| formula | space group | method | formation enthalpy [eV atom⁻¹] |
|---|---|---|---|
| Zr2CuGe4 | Cmcm, orthorhombic | r2SCAN | -0.6 |
| CsMn4AsN2 | P4/mmm, tetragonal | r2SCAN | -0.4 |
| Ba2Pt3O8 | R-3m, rhombohedral | r2SCAN | -1.4 |
| TiTaNb2 | Fm-3m | PBEsol | 0.0 |
| Lu4B2O9 | P21/c, monoclinic | HSE06 | -3.3 |
| Ti2VTe | P42/mmc, tetragonal | PBE | -0.3 |
| LuTiSn | I4/mmm, tetragonal | r2SCAN | -0.6 |
| TaNbCN | P3m1 | MACE-MPA-0 (machine-learned potential) | -0.7 |